Computed values

β-BaZn2P2 by HSE → volume of the unit cell 214.7 Å³, number of formula units Z 2
In2Ga2AlAs5 in No. 119 by r²SCAN → volume of the unit cell 499.0 Å³, number of formula units Z 2, volume per atom 24.95 Å³
Ti4O7 in P-1 by LAK → volume of the unit cell (22 atoms) 238.0 Å³, volume per atom 10.82 Å³
Y6Pt7Zn in No. 148 by r²SCAN → volume of the unit cell (hexagonal axes) 862.3 Å³, number of formula units Z 3, volume per atom 20.53 Å³
ordered In0.8Al0.2P in No. 160 by r²SCAN → volume of the unit cell (hexagonal axes) 738.6 Å³, number of atoms in the cell 30
BaPbZrHfO6 in No. 25 by SevenNet-l3i5 (machine-learned potential) → volume of the unit cell 150.4 Å³, number of formula units Z 1
Pb4N2HBr in No. 166 by GGA-PBEsol → volume of the unit cell (hexagonal axes, 24 atoms) 476.9 Å³
rock salt TiC by HSEsol → volume of the unit cell (Z = 4) 78.32 Å³
Mn3RuIn4Sn4 in No. 75 by GGA-PBEsol → volume of the unit cell 232.6 Å³, number of atoms in the cell 12
ordered NaFeSe1.5S0.5 in No. 5 by r2SCAN+rVV10 → volume of the unit cell (16 atoms) 398.6 Å³, volume per atom 24.91 Å³
NbSnS2Se2 in No. 164 by r2SCAN+rVV10 → volume of the unit cell 135.3 Å³, number of formula units Z 1
AgInSn2 in No. 187 by PET-OMat-S (machine-learned potential) → volume of the unit cell (Z = 2) 216.2 Å³